| Crystal | Space group | Case | measured | Method | n(589 nm) with excitonic effects |
|---|---|---|---|---|---|
| 4H-SiC | No. 186 | -3.6% (0001) biaxial strain | unstrained SiC (4H, P63mc): refractive index 2.712 | HSE06+BSE | 2.621 |
| Sc2InAlN4 | No. 6 | (010) biaxial strain, ε_∥ = +1.5%, ε_⊥ = 0 | - | G0W0+BSE | 2.645 |
| LaY3Hf4O14 | No. 166 | -1.5% (0001) biaxial strain | - | HSE06+BSE | 2.100 |
| MgAl2O4 | Imma | - | MgAl2O4 (spinel, Fd-3m): refractive index 1.727 (single crystal, at 589 nm) | HSE06+BSE | 1.769 |
| Li4OBr2 | No. 139 | - | - | HSE06+BSE | 2.020 |